Computed values

(001)-oriented Ru3Si surface (space group P4/mmm, No. 123), top layer a half layer of Si, then Ru by r²SCAN -> γ_surf 2.52 J/m²
GaAuV (space group P21/m, No. 11) by r²SCAN -> largest sphere-integrated spin magnetisation 1.59 μ_B
HfSc2Te4 (space group C2/m, No. 12) by r²SCAN+rVV10 -> ε_1 at 633 nm 7.4, imaginary dielectric function ε_2(633 nm) 6.6
RbYbBr3 (space group Pnma) by r²SCAN+rVV10 -> bulk modulus K 23 GPa
PtMoSe2Te2 (space group P-3m1, No. 164) by r²SCAN -> theoretical bandgap energy 0.00 eV
SnCu2BaGe (space group P4/nmm, No. 129) by r²SCAN -> ρλ product along the least favorable axis 20.6 ×10⁻¹⁶ Ω m²
TlOCl (thallium oxychloride), S substituting for Cl in a sheet, sublattice concentration 1/8 by r²SCAN -> net magnetic moment of the simulation cell (spin only) 1 μ_B, largest on-site spin moment 0.785 μ_B
Rb2Zn2Te3 (space group C2/m) by r²SCAN+rVV10 -> shortest Zn–Te bond length 2.51 angstrom, shortest Rb–Te bond length 3.48 angstrom
Al4Zn4Ag3 (space group P-1, No. 2) by r²SCAN -> imaginary part of the dielectric constant due to interband transitions at 3 eV 12, imaginary part of the dielectric constant due to interband transitions at 5 eV 2.5
Ag3Pt6Ir (space group P3m1, No. 156) by TM (remark: doubtful) -> average DOS within approximately ±0.2 eV of the Fermi level 1.022 states/eV per atom
Ta3LaBa3O12 (space group R3m, No. 160) by r²SCAN (remark: signs depend on the cell's orientation) -> second-harmonic generation coefficient d22 -2.39 pm/V, second-harmonic generation coefficient d33 0.50 pm/V, second-harmonic generation coefficient d31 -0.19 pm/V
KGdTeSe (space group R3m) by HSE -> theoretical minimum direct band gap 2.19 eV, theoretical band gap including spin-orbit coupling 1.85 eV
AlPt3Zr2 (space group R-3m, No. 166) by GGA-PBEsol -> atomic volume 16.8 Å³/atom
Cu2CdSnTe2S2 (space group Fmm2), S vacancy, in the growth that favours it most by r²SCAN+rVV10 with HSE06 band edges (remark: further charges may be stable) -> defect formation energy of the 0 charge state for E_F at the valence band edge 1.15 eV
Mo4CoK4O15 (space group P-1, No. 2) by HSE -> max. abs. magnetic moment per Co atom (within atomic spheres) 2.63 μ_B
PdLi2F6 (space group P42/mnm, No. 136), calculated at 300 K by r²SCAN -> κ_L along a in a single 100 nm grain 2.9 W/m-K, b-axis lattice thermal conductivity of a single 100 nm grain 2.9 W/m-K, grain-interior phonon thermal conductivity parallel to c at 100 nm grain size 2.5 W/m-K